## Hf3GeO8 (I-42m)
r2SCAN results
Fröhlich α (holes): 3.92
polaron binding energy for holes: 278 meV
polaron effective mass m_p* (holes): 5.8 m_0
average longitudinal optical (LO) phonon energy: 67 meV

## ferroelectric LiNbO3 (R3c)
r2SCAN results
Fröhlich α (holes): 3.86
polaron binding energy for holes: 346 meV
average longitudinal optical (LO) phonon energy: 85 meV

## Sn2Sb2Te5 (P-3m1)
r²SCAN+rVV10 and r²SCAN results
Fröhlich α (holes): 0.178
polaron binding energy for holes: 2.5 meV
polaron effective mass m_p* (holes): 0.084 m_0
average longitudinal optical (LO) phonon energy: 14 meV

## ScInTe3 (Cmc21)
r²SCAN+rVV10 and r²SCAN results
Fröhlich α (holes): 0.601
polaron binding energy for holes: 15 meV
polaron effective mass m_p* (holes): 0.50 m_0

## WSeS (P-3m1)
r²SCAN+rVV10 and r²SCAN results
Fröhlich α (holes): 0.011
polaron binding energy for holes: 0.36 meV
polaron effective mass m_p* (holes): 0.72 m_0

## LaNbO3(TeO3) (P-1)
r2SCAN results
Fröhlich α (holes): 6.37
average longitudinal optical (LO) phonon energy: 63 meV

## HfZrO4 (P21)
r2SCAN results
Fröhlich α (holes): 3.33
polaron binding energy for holes: 270 meV
polaron effective mass m_p* (holes): 5.0 m_0
average longitudinal optical (LO) phonon energy: 77 meV

## Cu4ZrTe4 (I-42m)
r²SCAN+rVV10 and r²SCAN results
Fröhlich α (holes): 0.119
polaron binding energy for holes: 2.9 meV
polaron effective mass m_p* (holes): 0.81 m_0
average longitudinal optical (LO) phonon energy: 24 meV